Simulation summary

We ran r2SCAN with spin–orbit coupling on free holes in Bi2InS4F [C2/m] and found that its thermopower at 900 K for a doping level of 1e+18 cm⁻³ is 806 μV/K, its thermopower at 900 K for a doping level of 1e+19 cm⁻³ is 608 μV/K, its thermopower at 900 K for a doping level of 1e+20 cm⁻³ is 410 μV/K and its thermopower at 900 K for a doping level of 1e+21 cm⁻³ is 218 μV/K. When MgGa2S2Te2 [C2] is calculated with r2SCAN, the average distance between S and its 3 nearest neighbours is 2.376 angstrom. We ran r2SCAN on DyMoO4Cl [C2/m] and found that its elastic stiffness constant C46 is 4.2 GPa. We ran r2SCAN on half-Heusler ScPtSb [F-43m] (remark: without LO-TO splitting) and found that its highest-frequency Γ mode without LO–TO splitting is 228 cm-1.